First-principles data

Task: estimate the DFT-r2SCAN result for SrSiTeO6 (P312) (at 300 K).
Answer: cubic-to-harmonic force ratio in percent at classical thermal displacements 12, four-phonon percentage of the total scattering rate of heat-carrying phonons 5 and coherence contribution to lattice thermal conductivity in percent 2

Q: What does DFT-r2SCAN give for CaAlH5 (P21/c) (at 300 K)?
A: The cubic-to-harmonic force ratio in percent at classical thermal displacements is 18, the four-phonon percentage of the total scattering rate of heat-carrying phonons is 6 and the coherence contribution to lattice thermal conductivity in percent is 8.

Task: estimate the DFT-r2SCAN result for As$_{2}$CuO$_{6}$ (C2/m, #12) (at 600 K).
Answer: cubic-to-harmonic force ratio in percent at classical thermal displacements 16, four-phonon percentage of the total scattering rate of heat-carrying phonons 14 and coherence contribution to lattice thermal conductivity in percent 7

Task: estimate the r2SCAN+U result for FeSbO4 (Cmmm) (at 600 K).
Answer: cubic-to-harmonic force ratio in percent at classical thermal displacements 19, four-phonon percentage of the total scattering rate of heat-carrying phonons 8 and coherence contribution to lattice thermal conductivity in percent 3

Q: What does DFT-r2SCAN give for Mg2MoO4(SeO3) (P21) (at 300 K)?
A: The cubic-to-harmonic force ratio in percent at classical thermal displacements is 15, the four-phonon percentage of the total scattering rate of heat-carrying phonons is 15 and the coherence contribution to lattice thermal conductivity in percent is 20.

Task: estimate the r2SCAN+U result for GaMgMn$_{2}$O$_{6}$ (P1, #1) (at 300 K).
Answer: cubic-to-harmonic force ratio in percent at classical thermal displacements 15, four-phonon percentage of the total scattering rate of heat-carrying phonons 3 and coherence contribution to lattice thermal conductivity in percent 3

Task: estimate the DFT-r2SCAN result for BaIn$_{2}$O$_{14}$P$_{4}$ (C2/c, #15) (at 600 K).
Answer: cubic-to-harmonic force ratio in percent at classical thermal displacements 18, four-phonon percentage of the total scattering rate of heat-carrying phonons 24 and coherence contribution to lattice thermal conductivity in percent 62

Task: estimate the DFT-r2SCAN result for Er$_{3}$GaNiS$_{7}$ (P6$_{3}$, #173) (at 300 K).
Answer: cubic-to-harmonic force ratio in percent at classical thermal displacements 18, four-phonon percentage of the total scattering rate of heat-carrying phonons 5 and coherence contribution to lattice thermal conductivity in percent 12